DFT results

At the r2SCAN, quasi-harmonic to first order, at constant pressure, with the electrons' part, if any level, orthorhombic Y₃GaO₆ (Cmc2₁) shows a heat capacity at constant pressure at 300 K by r2SCAN of 199 J/(mol K).
At the PBEsol+DMFT level, WV2S4Se2 (P-6m2) (on the lattice of WTa2S4Se2) shows an electronic heat capacity coefficient γ of 31.653 mJ/(mol K²).
According to DFT (r2SCAN), SrRh6Sb4 (P-6m2) has an energy above hull of 0.0 meV/atom, a cohesive energy of 4.66 eV/atom, a states at Fermi level of 0.53 per eV per atom, an unenhanced Sommerfeld coefficient of 13.8 mJ/(mol K²), a density of 9.76 g/cm³ and a formation energy with spin-orbit coupling of -0.595 eV/atom.
At the DFT (r2SCAN) level, tetragonal Sc₅IrAl₄ (P4/mmm) shows an energy above hull of 42 meV/atom, a cohesive energy of 4.77 eV/atom, a states at Fermi level of 0.39 per eV per atom, an unenhanced Sommerfeld coefficient of 9.2 mJ/(mol K²), a density of 4.68 g/cm³ and a formation energy with spin-orbit coupling of -0.604 eV/atom.